Simulation summary

[HSE06 with independent particles] La2CuFeO6 (lanthanum copper iron oxide) (R-3): HSE06 high-frequency dielectric constant in the independent-particle approximation = 6.73, α_HSE06(193 nm) = 38.54 per μm